Crystal  Symmetry  Method  Energy above the convex hull [meV/atom]  Atomization energy per atom [eV atom⁻¹]  Density [g/cc]
C5HF4N  Pnma, No. 62  r2SCAN+rVV10  287  5.20  2.06
ε-Ag2V4O11  C2/m, No. 12  r2SCAN  4  5.39  4.86